[vdW-DF-cx] AgYTe2 (space group R3m, #160): volume of the unit cell (hexagonal axes) = 399.9 Å³, number of formula units Z = 3
[optB86b-vdW] trigonal In2S3: volume of the unit cell = 114.3 Å³, number of formula units Z = 1
[PET-MAD-S 1.6 (machine-learned potential)] SrCuZn2Ga (space group Imm2): volume of the unit cell (Z = 2) = 193.1 Å³
[PET-OMat-S (machine-learned potential)] cubic Laves phase SrPd2: volume of the unit cell (Z = 8) = 499.8 Å³
[PET-OMat-S (machine-learned potential)] epsilon-TiH2: volume of the unit cell (6 atoms) = 43.12 Å³, volume per atom = 7.187 Å³
[MACE-MPA-0 (machine-learned potential)] Ga2BP2Sb (space group F222, #22) (remark: doubtful: it relaxed to a cell whose proportions differ from the given one's by over 8%): volume of the unit cell = 463.9 Å³, number of formula units Z = 4, volume per atom = 19.33 Å³
[r²SCAN+rVV10] MgIn30TcSe40S8 (space group P1): volume of the unit cell = 1995 Å³, number of formula units Z = 1, volume per atom = 24.94 Å³
[rVV10] Zr2HfNbSe8 (space group C2/m, #12): volume of the unit cell (24 atoms) = 600.0 Å³
[r2SCAN] MgPt5Pd2 (space group I4/mmm, #139): volume of the unit cell = 241.7 Å³, number of atoms in the cell = 16, volume per atom = 15.11 Å³
[MACE-MPA-0 (machine-learned potential)] Sc3Ni2Cu (space group P-3m1): volume of the unit cell = 197.5 Å³, number of formula units Z = 2, volume per atom = 16.46 Å³
[rev-vdW-DF2] orthorhombic PrScO3: volume of the unit cell = 262.4 Å³, number of atoms in the cell = 20, volume per atom = 13.12 Å³
[PBEsol] ScVAlAs (space group Pmn21, #31): volume of the unit cell = 130.3 Å³, number of formula units Z = 2
[LDA] ordered In0.25Ga0.5Al0.25As (space group R3m, #160): volume of the unit cell (hexagonal axes, 24 atoms) = 565.8 Å³
[PET-OMAD-S (machine-learned potential)] Cs2AgSbCl6 double perovskite: volume of the unit cell (Z = 4) = 1182 Å³
[PBEsol] KRbMg2Sb2 (space group P4mm): volume of the unit cell = 193.7 Å³, number of formula units Z = 1
[EAM (force field)] TiAg3 (space group P4/nmm, #129): volume of the unit cell (Z = 2) = 139.2 Å³, volume per atom = 17.40 Å³
[r²SCAN+rVV10] CaSn2P2 (space group P63/mmc, #194): volume of the unit cell = 286.7 Å³, number of atoms in the cell = 10, volume per atom = 28.67 Å³
[r²SCAN+rVV10] YReNSeF2 (space group P-1, #2): volume of the unit cell = 789.1 Å³, number of formula units Z = 8
[PBEsol] TaAg3 (space group Pm-3m): volume of the unit cell = 68.58 Å³, number of atoms in the cell = 4
[rev-vdW-DF2] BiAs (space group R3m, #160): volume of the unit cell (hexagonal axes, Z = 3) = 169.7 Å³
[r2SCAN] La3CuAl3Si2 (space group P-62m, #189): volume of the unit cell (Z = 1) = 199.5 Å³
[SevenNet-l3i5 (machine-learned potential)] YLuGe2O7 (space group C2, #5): volume of the unit cell (22 atoms) = 310.2 Å³
[PBEsol] Y2Te3 (space group Fddd, #70): volume of the unit cell = 2675 Å³, number of atoms in the cell = 80
[r²SCAN+U] Cs2MoF6 (space group P-3m1, #164): volume of the unit cell = 171.2 Å³, number of formula units Z = 1
[PET-OMat-S (machine-learned potential)] CoPd2Fe (space group P2/m, #10): volume of the unit cell (4 atoms) = 54.47 Å³
[PBEsol] Cu2PbGeSe4 (space group I-4): volume of the unit cell = 396.8 Å³, number of atoms in the cell = 16
[PBEsol] LaCoNb2O7Br (space group P4/mmm, #123): volume of the unit cell = 175.2 Å³, number of formula units Z = 1
[PBEsol] ZnCdSe2 (space group Cm, #8): volume of the unit cell = 402.0 Å³, number of formula units Z = 4
[r2SCAN] YSi2 (space group C2/m, #12): volume of the unit cell (Z = 4) = 237.6 Å³
[PBE+D3(BJ)] AgSn3 (space group P-3m1, #164): volume of the unit cell (4 atoms) = 96.63 Å³, volume per atom = 24.16 Å³
[r2SCAN] Mn3Si (space group Pm-3m): volume of the unit cell (Z = 1) = 47.91 Å³
[GAM] MnVCo6Ga4 (space group C2/m, #12) (remark: doubtful): volume of the unit cell (24 atoms) = 288.6 Å³